DFT results

Q: What does r2SCAN give for tetragonal TiVZn6 (P4/mmm, tetragonal)?
A: The shear modulus is 54.9 GPa, the elastic modulus (E) is 141 GPa, the Poisson's coefficient ν is 0.28, the ρ is 7.15 g/cc, the bulk modulus is 106 GPa and the universal anisotropic index is 1.9.

Task: estimate the PBEsol+DMFT result for cubic NbPt (Pm-3m, cubic).
Answer: largest persistent d-electron local moment in the paramagnet 0.276 μB, maximum short-time (τ = 0) d-shell moment 1.778 μB and m*/m_band 1.159

Task: estimate the r²SCAN+rVV10 result for LaBi3 (I4/mmm).
Answer: average Bader charge of La 1.42 e and average Bader charge of Bi -0.47 e

Q: What does rVV10 give for AsSeCl (P3m1) (at 4 GPa)?
A: The cell volume per atom is 22.6 A^3/atom.

Task: estimate the PBEsol result for orthorhombic Ru2IrCo3Ni2 (Pmmm, orthorhombic) ((001) biaxial strain, ε = +1.5%).
Answer: magnetic moment per atom 0.72 μB/atom

Task: estimate the r2SCAN result for KHoW2O8 (C2/c) (at 600 K).
Answer: κ_L,a 1.5 W m⁻¹ K⁻¹, b-direction phonon thermal conductivity k_ph 1.2 W m⁻¹ K⁻¹ and κ_ph ∥ c 2.0 W m⁻¹ K⁻¹

Task: estimate the HSE06 result for orthorhombic TiSn3O8 (Immm, orthorhombic).
Answer: cell volume per atom 11.6 A^3/atom

Q: What does r²SCAN+U give for MnHfF6 (R-3)?
A: The Mn RMS displacement per axis at 298 K is 0.101 angstrom, the Hf RMS displacement per axis at 298 K is 0.095 angstrom and the F RMS displacement per axis at 298 K is 0.153 angstrom.

Task: estimate the r2SCAN result for the (101) facet of tetragonal YSi3 (I4/mmm, tetragonal) (top layer a half-occupied layer of Si, then Y).
Answer: isotropic part of the surface stress tensor (positive for tension) 1.8 N/m

Q: What does r2SCAN give for YRh4Ga2Al (R-3m)?
A: The worst-axis resistivity scaling figure of merit ρ_0 × λ is 44.5 ×10⁻¹⁶ Ω m².

Task: estimate the HSE06 result for H in an interstitial position in cubic ordered InAs0.25P0.75 (P-43m, cubic).
Answer: donor level (0/+1) above E_v 1.14 eV and donor level (0/+1) below E_c 0.00 eV

Q: What does r2SCAN give for tetragonal Ti4CrCo3 (P4/mmm, tetragonal)?
A: The magnetic moment per atom is 0.13 μB/atom.

Q: What does r2SCAN give for monoclinic Rh6SnPb (C2/m, monoclinic) (Cmmm-ordered)?
A: The length of lattice vector a is 5.691 angstrom, the b lattice parameter is 7.615 angstrom, the cell parameter along the c axis is 5.703 angstrom, the ρ is 12.68 g/cc and the mean nearest-neighbour (NN) spacing is 2.763 angstrom.

Q: What does r2SCAN give for monoclinic Ba2SrPuO6 (P2_1/c, monoclinic)?
A: The effective hole mass parallel to b is 3.9 m_e and the m_h* along c is 7.7 m_e.

Q: What does r2SCAN give for orthorhombic Y2Ru2Sn (Immm, orthorhombic)?
A: The Re ε_r at 633 nm wavelength is 0.35 and the ε″(633 nm) is 18.

Task: estimate the r2SCAN result for rhombohedral VFe5Si2 (R-3m, rhombohedral).
Answer: cell volume per atom 10.8 A^3/atom

Q: What does r2SCAN give for trigonal CaScGa2Al2 (P-3m1, trigonal)?
A: The Im ε_inter at ħω = 3 eV is 14 and the Im ε_inter at ħω = 5 eV is 6.4.

Q: What does r2SCAN give for inverse spinel magnesium gallium oxide (Imma, orthorhombic)?
A: The F_vib(50 K) is 75 meV/atom, the F_vib(100 K) is 74 meV/atom, the F_vib(200 K) is 68 meV/atom, the F_vib(298 K) is 56 meV/atom, the F_vib(600 K) is -17 meV/atom and the F_vib(1000 K) is -167 meV/atom.

Task: estimate the r²SCAN+rVV10 result for hexagonal CdS (10-10)/CsO (011).
Answer: ideal work of separation (W_sep) 0.284 J/m^2, shortest film–substrate distance 3.42 angstrom and interface dipole potential step ΔV 2.50 eV

Task: estimate the r2SCAN result for β-beryllium monoxide ((100) biaxial strain, ε = +2.4%).
Answer: strain energy 10.47 meV/atom and average in-plane stress (σ_xx + σ_yy)/2 (tensile > 0) 9.944 GPa

Task: estimate the the RPA on formation and cohesion (on r²SCAN's orbitals) result for Ti2TlC MAX phase (remark: from hcp Ti).
Answer: ΔE_f^RPA -0.634 eV/atom

Q: What does r²SCAN with HSE06 band edges give for Co substituting for Mg in monoclinic SrLaMgTaO6 (Pc, monoclinic) (remark: further charges may be stable)?
A: The number of unpaired electrons in the +3 charge state is 2, the number of unpaired electrons in the +2 charge state is 1, the number of unpaired electrons in the +1 charge state is 0.00, the number of unpaired electrons in the 0 charge state is 3 and the number of unpaired electrons in the -1 charge state is 2.

Task: estimate the r2SCAN result for the (110) surface of LaIn3 (Pm-3m) (ending in half a plane of In over LaIn).
Answer: outward relaxation of surface In atoms relative to the slab center -0.25 angstrom

Task: estimate the r2SCAN result for the (213) facet of tetragonal TiNbAl2 (I4/mmm, tetragonal).
Answer: WF 4.09 eV